Simulation summary

| Crystal | Space group | Theory | Remark | Result |
|---|---|---|---|---|
| intermetallic Mn5RuFe4 | P4/mmm, #123 | SevenNet-l3i5 (machine-learned potential) | doubtful: it relaxed to a cell whose proportions differ from the given one's by over 8% | cell volume V 112.0 Å³; number of atoms in the cell 10; volume per atom 11.20 Å³ |
| TlHgSbBr6 | P312, #149 | GGA-PBEsol | - | unit cell volume (9 atoms) 316.1 Å³ |
| VRu2O6 | C2/c | PBE+U | - | unit cell volume 388.1 Å³; number of atoms in the cell 36 |
| Ca3PI3 | Pm-3m, #221 | GGA-PBE | - | unit-cell volume (7 atoms) 238.8 Å³; volume per atom 34.12 Å³ |
| LiCdZn7GaSe8S2 | P2/m, #10 | r2SCAN+rVV10 | - | volume of the unit cell 901.6 Å³; number of formula units Z 2 |
| cesium gold selenide CsAuSe | Cmcm, #63 | GGA-PBEsol | - | unit-cell volume 424.3 Å³; number of atoms in the cell 12 |
| cesium potassium silver telluride CsKAg2Te2 | P-3m1, #164 | TM | - | unit cell volume 198.0 Å³; number of formula units Z 1 |
| (SF3)(BF4) | I23, #197 | r2SCAN+rVV10 | - | unit cell volume (Z = 8) 1792 Å³ |
| Ge6S2Se3Te | P2/m, #10 | MACE-MPA-0 (machine-learned potential) | - | unit cell volume 270.3 Å³; number of atoms in the cell 12 |
| Sr2AgB2S6 | C2/m | WC | - | volume of the unit cell (22 atoms) 456.5 Å³ |
| TiNb2CN2 | P-3m1 | HSEsol | - | volume of the conventional unit cell 60.90 Å³; number of formula units Z 1 |
| intermetallic Y2RuCo3 | R-3m, #166 | DFT-LDA | doubtful | unit cell volume (hexagonal axes) 263.2 Å³; number of atoms in the cell 18 |
| Cu2ClBr | P3m1, #156 | SevenNet-l3i5 (machine-learned potential) | - | unit cell volume 85.54 Å³; number of atoms in the cell 4 |
| Ag6AsPSe8 | Pm, #6 | GGA-PBEsol | - | unit cell volume (16 atoms) 379.8 Å³ |
| Ba2AgPO6 | I4/m | HSE06 hybrid DFT | - | cell volume V 257.4 Å³; number of formula units Z 2 |
| intermetallic Ti3Zn2Ga | P4/mmm, #123 | r2SCAN+SOC | - | cell volume 91.52 Å³; number of formula units Z 1; volume per atom 15.25 Å³ |
| Ag2SnFCl5 | I4mm | r2SCAN meta-GGA | doubtful: it relaxed to a cell whose proportions differ from the given one's by over 8% | cell volume V (18 atoms) 521.2 Å³ |
| GaB4P5 | R3m, #160 | DFT-LDA | - | unit cell volume (hexagonal axes) 382.4 Å³; number of formula units Z 3; volume per atom 12.75 Å³ |
| ZnGaGeN3 | C2221, #20 | r2SCAN meta-GGA | - | unit cell volume (24 atoms) 271.9 Å³; volume per atom 11.33 Å³ |
| lithium barium calcium phosphide Li2BaCaP2 | C2/m, #12 | r2SCAN meta-GGA | - | conventional cell volume 266.8 Å³; number of formula units Z 2 |
| Pd2In3 | P-3m1 | LAK | - | unit cell volume (5 atoms) 107.4 Å³; volume per atom 21.48 Å³ |
| AgMgCdAlS4 | I-4, #82 | r2SCAN+rVV10 | - | conventional cell volume 356.8 Å³; number of atoms in the cell 16 |
| K2Li2SSe | P4mm | vdW-DF-cx | - | volume of the conventional unit cell (6 atoms) 137.9 Å³; volume per atom 22.99 Å³ |
| intermetallic RuRh6Zn | P4/mmm, #123 | r2SCAN meta-GGA | - | cell volume 109.2 Å³; number of atoms in the cell 8; volume per atom 13.65 Å³ |